Q: What does r2SCAN give for LaRh3SnB (space group #63)?
A: The mean imaginary part of the interband dielectric function from 800 to 2500 nm is 29.